Simulation summary

vdW-DF-cx run on Ge₂As₂Se₃S₂ (space group P3̄m1) finished: ΔEf = -0.16 eV per atom
DFT (LDA) run on NiCuAl₂ (space group P4/mmm) finished: ΔEf = -0.49 eV per atom
DFT-PBEsol run on ScAuC (space group P6₃mc) finished: ΔEf = 0.08 eV per atom
PET-OMAD-S (machine-learned potential) run on LaIr2Si2 (space group I4/mmm) finished: ΔEf = -1.08 eV per atom
r2SCAN+U+rVV10 run on NaVBr3 (space group R3c) finished: ΔEf = -1.38 eV per atom
DFT-PBEsol run on HfZr₂TiN₄ (space group P4/mmm) finished: ΔEf = -1.87 eV per atom
DFT-HSE06 run on Ra₂AcSbO₆ (space group C2/m) finished: ΔEf = -2.55 eV per atom
r2SCAN+U run on Ni5Pt2O10 (space group C2/m) finished: ΔEf = -0.94 eV per atom